Task: estimate the r2SCAN+rVV10 result for Ce3EuO4Br4 [P4mm].
Answer: energy above the convex hull 0.0 meV atom⁻¹, cohesive energy E_c 5.89 eV per atom and ρ 6.49 g/cm3

Task: estimate the r2SCAN+rVV10 shifted to the HSE06 gap result for KHSe3 [P-1].
Answer: long-wavelength refractive index 2.47, electronic part of the relative permittivity (ε_el) 6.08, index of refraction at 589 nm 2.92, Δn(λ → ∞) 1.155, birefringence at a wavelength of 589 nm 1.903 and threshold energy for direct absorption of 1 per micrometer 2.04 eV

Q: What does DFT (r2SCAN) give for Y2SnC [R-3m, No. 166]?
A: The unscreened free-carrier plasma energy ħω_p is 4.34 eV, the minimum unscreened plasma energy over polarizations is 1.45 eV, the lowest bulk plasmon energy is 13.09 eV, the onset of interband transitions is 0.71 eV and the solar absorptance at zero transmittance is 50 %.

Task: estimate the r2SCAN+rVV10 result for an In(101) coating on TiSi(110).
Answer: interfacial work of separation 1.53 J/m2, interfacial work of adhesion (bounded above by 2γ of the metal) 1.03 J/m2, equilibrium wetting angle θ_eq 0 ° and interlayer distance at the interface 1.84 Å

Q: What does DFT (r2SCAN) give for RhVO4 [Cmcm, No. 63] (at T = 600 K)?
A: The phonon frequency below which 50% of the heat is carried is 75 1/cm and the phonon frequency below which 90% of the heat is carried is 224 1/cm.

Task: estimate the DFT (r2SCAN) result for Pu3Co [Cmcm].
Answer: elastic stiffness constant C11 81.1 GPa, elastic stiffness constant C12 27.8 GPa, elastic stiffness constant C13 31.5 GPa, elastic stiffness constant C22 66.7 GPa, elastic stiffness constant C23 34.1 GPa and elastic stiffness constant C33 76.4 GPa

Task: estimate the PET-OMat-S (machine-learned potential) result for RhPtNi2Ge2 [P4mm, No. 99].
Answer: elastic constant C44 55.98 GPa, VRH Poisson's ratio 0.358, longitudinal sound velocity v_l (polycrystalline) 4.822 km/s, aggregate shear-wave velocity V_S 2.267 km/s and Debye temperature from elastic constants 318.3 K

Q: What does r2SCAN+U give for CoGa2TeO8 [Cmmm]?
A: The elastic stiffness constant C11 is 562 GPa, the elastic stiffness constant C12 is 34.4 GPa, the elastic stiffness constant C13 is 137 GPa, the elastic stiffness constant C22 is 289 GPa, the elastic stiffness constant C23 is 141 GPa and the elastic stiffness constant C33 is 497 GPa.